Calculated properties

F2OSe [Pca2_1] (P = 2 GPa) was studied in r²SCAN+D3(BJ), where its lowest zone-centre optic mode frequency (negative when imaginary) equals 46.63 cm⁻¹. Within r²SCAN, AgBr3Pb [Pm] (+1.2% isotropic strain within the (001) plane) is found to have a lowest zone-centre optic mode frequency (negative when imaginary) of 12.68 cm⁻¹, an average high-frequency dielectric constant of 4.058 and a polarization-averaged long-wavelength refractive index of 2.014. Within Meep, on r²SCAN+U with the gap of HSE06, NiO5Ti2 [Cmcm] is found to have an extinction ratio of the wire grid at 193 nm of 41.4 dB and a pass-axis transmittance of the wire grid at 193 nm of 29 %. MnHf4S8 [R-3m] was studied in r²SCAN, where its Mn-3d N(EF) per eV per Mn atom equals 0.20, its Hf-5d N(EF) per eV per Hf atom equals 0.63 and its S-3p N(EF) per eV per S atom equals 0.077. Within r²SCAN, Y3Mg2Ni2 [Cmmm] is found to have a maximum local spin magnetic moment μ_spin within a sphere of 0.17 μB. Within r²SCAN+rVV10, the 193Ir Mössbauer spectrum of IrRhSi2Sr2 [P-4m2] is found to have an Ir Mössbauer shift δ (w.r.t. Ir metal) of 0.16 mm/s. Within r²SCAN+rVV10, BiCl6LiSr [P-31c] is found to have a convex hull distance ΔE_hull of 65 meV/atom, a cohesive energy (E_coh) of 3.48 eV/atom, a calculated density of 3.51 g/cm^3 and a ΔHf (incl. SOC) of -1.882 eV/atom. Within HSE06+BSE, C2HgN2Se2 [P21/c] (-3% uniaxial strain along [010]) is found to have a lowest direct exciton binding energy of 0.963 eV and an energy of the first bright exciton of 2.634 eV. Ru4SnV2Zn [P4/mmm] was studied in HSE06, where its calculated energy band gap equals 0.00 eV. Suzuki phase CdCl8Na6 was studied in r²SCAN, where its electric field gradient (EFG) Vzz at sodium nuclei equals 0.138 ×10²¹ V/m², its sodium electric field gradient (EFG) asymmetry parameter equals 0.47, its magnitude of e²qQ/h at the Na site equals 0.347 MHz, its max. NQR freq. (Na) equals 0.180 MHz and its electric field gradient (EFG) Vzz at cadmium nuclei equals 0.00 ×10²¹ V/m². C8H24InPSi2 [P-1] was studied in r²SCAN+rVV10 shifted to the HSE06 gap, where its principal refractive index at 589 nm (axis inclined 35° to c) equals 1.76, its refractive index at 589 nm in a direction 50° from the a axis equals 1.76 and its refractive index at 589 nm in a direction 52° from the a axis equals 1.77. CoFeO6Pa [P4_2nm] was studied in HSE06, where its magnitude of the largest Fe magnetic moment within atomic spheres equals 4.01 μB and its magnitude of the largest Co magnetic moment within atomic spheres equals 1.23 μB. AgTe2Y [C2/m] was studied in EV93, where its directionally averaged hole effective mass (harmonic mean) equals 0.258 m_0. Within r²SCAN, Cu2Ta [Immm] is found to have a lowest zone-centre optic mode frequency (negative when imaginary) of 115.0 cm⁻¹. Within r²SCAN, TiAl3 [P63/mmc] is found to have a superconducting gap Δ of 0.11 meV, a London penetration depth λL of 52 nm, a SC coherence length (ξ) of 640 nm, an electronic specific heat coefficient γ including electron-phonon enhancement of 7.3 mJ/(K² mol of formula units), a spin-summed density of states at the Fermi energy of 0.54 per eV per atom and a ħω_p of 4.5 eV. InPtTa6 [Pm-3] was studied in r²SCAN, where its elastic stiffness constant C11 equals 382 GPa, its elastic stiffness constant C12 equals 123 GPa and its elastic stiffness constant C44 equals 67.3 GPa. MgY2Zn2 [Cmmm] was studied in r²SCAN, where its free-carrier plasma energy without interband screening equals 4.12 eV, its smallest principal Drude plasma energy ħω_p equals 3.77 eV, its lowest bulk plasmon energy equals 12.37 eV, its plasmonic figure of merit −ε′/ε″ at 633 nm equals 0.42, its solar absorptance at zero transmittance equals 41 % and its daylight transmission at 10 nm thickness equals 34 %. Within r²SCAN, Ca2LuO6Sb [R-3] is found to have a mean Bader charge on calcium atoms of 1.61 e, a mean Bader charge on lutetium atoms of 2.20 e, a mean Bader charge on antimony atoms of 3.07 e and a mean Bader charge on oxygen atoms of -1.41 e. Within r²SCAN, GaPdRhTi [I-4m2] is found to have a small-sphere absorption in water over the 400–700 nm range of 8.9 μm²/μm³ and a small-sphere absorption in water over the 700–1350 nm range of 4.0 μm²/μm³. Within r²SCAN, O2Si [I-42d] is found to have a calculated density of 2.23 g/cm^3, an energy relative to competing phases of 6 meV/atom and a cohesive energy (E_coh) of 6.47 eV/atom. Experiment gives O2Si (amorphous, fused quartz glass) a density of 2.2 g/cm³ (293 K). Experiment gives O2Si (quartz, P3121) a cohesive energy of 446 kcal/mol (298 K). Al4P3As [R3m] (-1.5% biaxial strain in the (0001) plane) was studied in r²SCAN, where its lowest zone-centre optic mode frequency (negative when imaginary) equals 73.45 cm⁻¹, its lattice thermal conductivity (κxx + κyy + κzz)/3 at 300 K equals 59.00 W/m·K, its κL (⊥ c, 300 K) equals 70.26 W/m·K and its isotropic average of the lattice thermal conductivity tensor at 300 K in the absence of isotopic disorder equals 59.00 W/m·K. Ir4Si5 [P-4c2] was studied in r²SCAN, where its mean Bader basin volume V_Bader of Ir equals 20.6 Å³ and its mean Bader basin volume V_Bader of Si equals 10.3 Å³. Hf3ZrAl8 [R3m] was studied in r²SCAN, where its real part of the dielectric function at 633 nm equals 5.0 and its imaginary dielectric function ε2(633 nm) equals 32. Within DSH, K6OSe2 [P-3m1] (strained +1.5% in shear between [1-100] and [0001]) is found to have a calculated energy band gap of 3.85 eV.